[r2SCAN meta-GGA] VNi3Pt (#8): V 3d PDOS per atom integrated over occupied states = 3.9, band center ε_3d − E_F of occupied V states = -2.38 eV, Ni 3d PDOS per atom integrated over occupied states = 8.8, band center ε_3d − E_F of occupied Ni states = -2.04 eV, Pt 5d PDOS per atom integrated over occupied states = 8.9, band center ε_5d − E_F of occupied Pt states = -4.32 eV
[r2SCAN meta-GGA] PtInF6 (#2): F 2p PDOS per atom integrated over occupied states = 5.5, occupied F 2p band centre relative to the VBM = -4.43 eV